{"formula": "Mg2Cd3Se5", "sg": "I-4m2", "case": "Se on Cd's site, site 2a at 0 0 0", "xc": "r²SCAN+rVV10 with HSE06 band edges", "remark": "further charges may be stable", "(+1/+2) charge transition level above the VBM [eV]": 0.26, "(+1/+2) charge transition level below the CBM [eV]": 2.00, "(0/+1) charge transition level above the VBM [eV]": 0.64, "donor ionization energy (0/+1) [eV]": 1.61, "(−2/0) charge transition level above the VBM [eV]": 1.86, "(−2/0) charge transition level below the CBM [eV]": 0.39}
{"formula": "4H-SiC", "sg": "P63mc", "case": "Be on C's site, site 2a at 0 0 0.19", "xc": "HSE", "remark": "further charges may be stable", "(+3/+4) charge transition level above the VBM [eV]": 0.75, "(+3/+4) charge transition level below the CBM [eV]": 2.40, "(+2/+3) charge transition level above the VBM [eV]": 0.87, "(+2/+3) charge transition level below the CBM [eV]": 2.27, "(0/+2) charge transition level above the VBM [eV]": 1.11, "(0/+2) charge transition level below the CBM [eV]": 2.04}
{"formula": "Ag2ScInO4", "sg": "P-3m1, trigonal", "case": "In-site Sn", "xc": "HSE", "(0/+1) charge transition level above the VBM [eV]": 2.13, "donor ionization energy (0/+1) [eV]": 0.05}
{"formula": "LiTaO3", "sg": "Pnma, orthorhombic", "case": "Ta-on-Li antisite", "xc": "DD-RSH-CAM", "(+3/+4) charge transition level above the VBM [eV]": 3.87, "(+3/+4) charge transition level below the CBM [eV]": 1.56, "(+2/+3) charge transition level above the VBM [eV]": 4.57, "(+2/+3) charge transition level below the CBM [eV]": 0.86}
{"formula": "Sn(IO3)4", "sg": "P-1, triclinic", "case": "Sn-site Nb", "xc": "HSE", "remark": "further charges may be stable", "(0/+1) charge transition level above the VBM [eV]": 2.88, "donor ionization energy (0/+1) [eV]": 1.33, "(−3/0) charge transition level above the VBM [eV]": 3.08, "(−3/0) charge transition level below the CBM [eV]": 1.13}
{"formula": "hexagonal La2O3", "sg": "P-3m1", "case": "Ge on La's site next to a vacancy of La", "xc": "PBE0", "remark": "the host may rearrange around Ge_La–v_La(0); Ge_La–v_La can rearrange into a lower defect", "(−2/0) charge transition level above the VBM [eV]": 1.72}
{"formula": "Mg4Te3S", "sg": "Pmn21", "case": "F on Te's site, site 2a at 0 0.16 0.61", "xc": "r²SCAN+rVV10 with HSE06 band edges", "(0/+1) charge transition level above the VBM [eV]": 2.41, "donor ionization energy (0/+1) [eV]": 0.93, "acceptor ionization energy (−1/0) [eV]": 2.48, "(−1/0) charge transition level below the CBM [eV]": 0.86}
{"formula": "β-InSe", "sg": "P63/mmc, hexagonal", "case": "Se-site Sb", "xc": "DD-RSH-CAM", "acceptor ionization energy (−1/0) [eV]": 0.52, "(−1/0) charge transition level below the CBM [eV]": 1.01}
{"formula": "Ga2S3", "sg": "Imm2, orthorhombic", "case": "Ga vacancy", "xc": "r²SCAN with HSE06 band edges", "remark": "further charges may be stable", "(−3/−1) charge transition level above the VBM [eV]": 1.60, "(−3/−1) charge transition level below the CBM [eV]": 0.98}
{"formula": "C4H8Li2O8", "sg": "P-1, triclinic", "case": "O vacancy, site 2i at 0.47 0.02 0.72", "xc": "r²SCAN+rVV10 with HSE06 band edges", "remark": "further charges may be stable", "(+1/+2) charge transition level above the VBM [eV]": 0.40, "(+1/+2) charge transition level below the CBM [eV]": 6.05, "(0/+1) charge transition level above the VBM [eV]": 0.80, "donor ionization energy (0/+1) [eV]": 5.65}
{"formula": "PtP2S6", "sg": "C2, monoclinic", "case": "S-site Cl, site 4c at 0.24 -0.0 0.76", "xc": "r²SCAN+rVV10 with HSE06 band edges", "(0/+1) charge transition level above the VBM [eV]": 0.74, "donor ionization energy (0/+1) [eV]": 1.17, "acceptor ionization energy (−1/0) [eV]": 1.73, "(−1/0) charge transition level below the CBM [eV]": 0.18}
{"formula": "Bi2O2(SeO4)", "sg": "Ccce, orthorhombic", "case": "interstitial O", "xc": "r²SCAN with HSE06 band edges", "remark": "further charges may be stable", "(+1/+2) charge transition level above the VBM [eV]": 0.58, "(+1/+2) charge transition level below the CBM [eV]": 2.95, "(0/+1) charge transition level above the VBM [eV]": 0.81, "donor ionization energy (0/+1) [eV]": 2.72, "(−2/0) charge transition level above the VBM [eV]": 1.95, "(−2/0) charge transition level below the CBM [eV]": 1.58}